First-principles data

compound & space group & system & functional & remark & result \\
\hline
P21/c MoO2(10-1) on Cm ScAl3N4(010) [wurtzite (11-20)] & - & - & r2SCAN+rVV10 & - & shortest nearest-neighbor distance across the interface 1.76 Å; interface dipole 2.07 eV \\
SrRh6SiP3 & #187 & - & DFT (r2SCAN) & - & V_zz(P) 1.95 ×10²¹ V/m²; η_Q(P) 0.66 \\
Bi2CuMnO6 & #5 & - & r2SCAN+U and HSE06 & - & k²_max (thickness-shear mode) 8.4 %; maximum e_31,f of a clamped film 2.49 C/m²; largest energy harvesting figure of merit e_31,f²/ε 16.1 GPa \\
La4SiAs2Se & #10 & - & r2SCAN+rVV10 & - & cell volume per atom 29.4 Å^3/atom \\
C14H6Mn2O6 & P-1 & - & HSE06+BSE & - & lowest direct exciton binding energy 2.156 eV; optical gap (lowest bright exciton) 1.795 eV \\
SnGe4Pb & #156 & - & DFT (r2SCAN) & - & ρ 6.133 g/cc; mean nearest-neighbour distance 2.572 Å; a-axis lattice constant 4.278 Å; c-axis length 10.53 Å; average Pb-site bond length (4 nearest neighbors) 2.686 Å \\
NaOH·H2O & #61 & positive charge carriers (holes) & HSE06 + SOC & The holes are so heavy that they may hop rather than move in bands, which the calculation assumes & S (300 K, doping 1e+18 cm⁻³) 816 μV/K; S (300 K, doping 1e+19 cm⁻³) 618 μV/K; S (300 K, doping 1e+20 cm⁻³) 421 μV/K; S (300 K, doping 1e+21 cm⁻³) 233 μV/K \\
Ta2RuAl3 & #194 & - & MACE-MPA-0 (machine-learned potential) & - & elastic stiffness constant C44 95.93 GPa; Poisson's ratio (Hill) 0.302; speed of sound (longitudinal, polycrystalline) 5.493 km s⁻¹; polycrystalline transverse sound velocity 2.926 km s⁻¹; Debye temperature from elastic constants 390.1 K \\
FrSbO(OH)4 & P-1 & - & DFT (r2SCAN) & - & energy above hull (E_hull) 0.0 meV per atom; ρ 4.98 g/cc; formation energy per atom including spin-orbit coupling -1.383 eV atom⁻¹ \\
Cu3AlP2 & #160 & - & r2SCAN+rVV10 & - & E_form -0.02 eV atom⁻¹ \\
NaAg2TlSe2 & P-3m1 & - & PET-OMat-S (machine-learned potential) & - & cell volume per atom 25.3 Å^3/atom \\
TaMoInC & #187 & - & DFT-PBEsol & - & elastic stiffness constant C33 301.1 GPa; elastic stiffness constant C44 107.8 GPa; Poisson's ratio (Hill) 0.274; speed of sound (longitudinal, polycrystalline) 5.300 km s⁻¹; polycrystalline transverse sound velocity 2.959 km s⁻¹; Debye temperature from elastic constants 398.9 K \\